We ran DFT (r2SCAN) on ReMn3C in P4/mmm and found that its volume of the unit cell is 63.70 Å³ and its number of formula units Z is 1.

When MoW3Se12 in No. 148 is calculated with DFT (r2SCAN), the volume of the unit cell (hexagonal axes) is 1069 Å³ and the number of formula units Z is 3.